Simulation summary

| crystal | space group | method | result |
|---|---|---|---|
| Pb₃ZrF₁₀ | Cmcm, no. 63 | r²SCAN | bulk modulus (K) 78.2 GPa |
| Ba₃Bi₂(PO₄)₄ | C2/c, no. 15 | r²SCAN | electron Fröhlich coupling constant 12.1; effective LO phonon energy ħω_LO 41 meV |